First-principles data

BiFeO3 [P4mm], +3% uniaxial strain along [100] | rev-vdW-DF2 | magnetization M: 0.0 Bohr magnetons per atom [experimental value: BiFeO3 (perovskite): saturation moment per atom 0.01 μB (in a saturating field, 5 K, weak ferromagnetism of canted antiferromagnet, epitaxial film, SQUID magnetometry)]